When Ca₂Cu₂Si (space group C2/c, No. 15) is calculated with PET-OMat-S (machine-learned potential), the cell volume is 396.1 Å³ and the number of formula units Z is 4.
When SnPb₄Ge₅ (space group R3m, No. 160) is calculated with DFT-PBEsol, the unit cell volume (hexagonal axes, 30 atoms) is 930.9 Å³.
We ran DFT-r2SCAN on HfPd₆Ge₆ (space group P6/mmm, No. 191) and found that its unit cell volume is 211.3 Å³ and its number of formula units Z is 1.
When AlV₄S₈ (space group F-43m, No. 216) is calculated with revPBE+D3, the volume of the unit cell is 843.4 Å³ and the number of formula units Z is 4.
When zirconium titanate (space group P2₁/c, No. 14) is calculated with DFT-r2SCAN, the volume of the conventional unit cell is 139.0 Å³ and the number of atoms in the cell is 12.
When MnClF₂ (space group I4/mcm, No. 140) is calculated with r2SCAN+U+rVV10, the conventional cell volume (Z = 4) is 268.5 Å³.
We ran DFT-PBEsol on LaCoNb₂O₇Br (space group P4/mmm, No. 123) and found that its volume of the conventional unit cell is 175.5 Å³, its number of atoms in the cell is 12 and its volume per atom is 14.63 Å³.
When α-elemental gallium is calculated with DFT-PBEsol, the unit-cell volume is 155.4 Å³, the number of atoms in the cell is 8 and the volume per atom is 19.42 Å³.
We ran r2SCAN+D4 on ZnLuNO (space group Pmma, No. 51) and found that its volume of the unit cell (8 atoms) is 106.0 Å³ and its volume per atom is 13.25 Å³.
We ran DFT-r2SCAN on barium zinc fluoride (space group Cmc2₁, No. 36) and found that its volume of the conventional unit cell (24 atoms) is 355.6 Å³.
We ran DFT-r2SCAN on Hf₃MnP₄ (space group P3m1, No. 156) and found that its cell volume V is 130.9 Å³, its number of atoms in the cell is 8 and its volume per atom is 16.36 Å³.
When Ba₂NiF₆ (space group P-3m1, No. 164) is calculated with PET-OMat-S (machine-learned potential), the unit-cell volume is 134.8 Å³, the number of atoms in the cell is 9 and the volume per atom is 14.98 Å³.
When rock-salt SnS (space group Fm-3m) is calculated with DFT-PBE, the unit-cell volume is 198.9 Å³ and the number of formula units Z is 4.
When Mg₅ZnO₆ (space group C2/m, No. 12) is calculated with DFT-PBE, the unit cell volume (Z = 2) is 232.4 Å³.
When C₂₆H₃₄Cl₂N₆O₄ (space group P-1, No. 2) is calculated with r2SCAN+rVV10, the cell volume is 655.2 Å³ and the number of atoms in the cell is 72.
When Cu₂Al₂HfSnO₈ (space group Imm2, No. 44) is calculated with DFT-r2SCAN, the cell volume (28 atoms) is 309.0 Å³.
When trichromium silicide (space group Pm-3n, No. 223) is calculated with r2SCAN+rVV10, the unit cell volume (Z = 2) is 89.37 Å³.
We ran DFT-PBEsol on cadmium aluminum sulfide (space group C2, No. 5) and found that its unit cell volume is 309.4 Å³ and its number of formula units Z is 2.
We ran DFT-r2SCAN on HfNb₄C₅ (space group R-3m, No. 166) and found that its cell volume V (hexagonal axes, 30 atoms) is 343.9 Å³.
When HfAg₂In (space group F-43m, No. 216) is calculated with PET-OMAD-S (machine-learned potential), the cell volume (Z = 4) is 300.1 Å³.
When Ca₃V₅O₁₂ (space group Ia-3d, No. 230) is calculated with DFT-r2SCAN, the unit cell volume (Z = 8) is 1907 Å³.
When NbSn₃Se₈ (space group P-3m1, No. 164) is calculated with rev-vdW-DF2, the unit cell volume (12 atoms) is 301.6 Å³.
We ran DFT-PBEsol on Nb₂Ni (space group P4/nmm, No. 129) and found that its conventional cell volume is 91.24 Å³ and its number of atoms in the cell is 6.
When LaThCo₄ (space group R3m, No. 160) is calculated with DFT-r2SCAN, the unit-cell volume (hexagonal axes) is 295.9 Å³ and the number of atoms in the cell is 18.